DFT results

Crystal, Symmetry, Theory, Result
BaZnIn, "C2/m, monoclinic", r2SCAN+SOC, unit-cell volume (Z = 4) 352.2 Å³; volume per atom 29.35 Å³
La3ScN, "Pm-3m, cubic", RPBE, volume of the unit cell (Z = 1) 143.4 Å³
Ba5SrMg6, "Immm, orthorhombic", r2SCAN, unit-cell volume 986.2 Å³; number of atoms in the cell 24; volume per atom 41.09 Å³
Co3Al2B2, "Cmmm, orthorhombic", HISS, conventional cell volume 130.1 Å³; number of atoms in the cell 14
η-Cu2In, P63/mmc, optB88-vdW, unit cell volume 93.76 Å³; number of formula units Z 2
chalcopyrite ZnGeAs2, I-42d, HSE06, cell volume (Z = 4) 363.7 Å³; volume per atom 22.73 Å³
Li4NCl, "R-3m, rhombohedral", r2SCANh, unit-cell volume (hexagonal axes) 222.8 Å³; number of atoms in the cell 18
V2FeNi9, "Immm, orthorhombic", MACE-MPA-0 (machine-learned potential), unit cell volume 271.6 Å³; number of formula units Z 2; volume per atom 11.32 Å³
In2BiSbTe4, "C2/m, monoclinic", PBEsol, conventional cell volume 503.1 Å³; number of atoms in the cell 16
Au3TaS4, "R3, rhombohedral", r2SCAN+rVV10, "unit cell volume (hexagonal axes, Z = 3) 547.0 Å³"
KLi5Se3, "Amm2, orthorhombic", r2SCAN+rVV10, volume of the unit cell (Z = 2) 343.6 Å³
CsClO4, "P-3m1, trigonal", r2SCAN, cell volume 236.6 Å³; number of formula units Z 2
trechmannite (AgAsS2), -, r2SCAN+rVV10, "unit cell volume (hexagonal axes, 72 atoms) 1530 Å³"
Ga6N4PAs, "P3m1, trigonal", PBEsol, unit cell volume 171.5 Å³; number of formula units Z 1; volume per atom 14.29 Å³
Zr3Fe8Si, "R-3m, rhombohedral", r2SCAN, volume of the conventional unit cell (hexagonal axes) 511.2 Å³; number of atoms in the cell 36; volume per atom 14.20 Å³
MnGa2Br6Cl2, C2/m, r2SCAN+U+rVV10, cell volume 656.0 Å³; number of formula units Z 2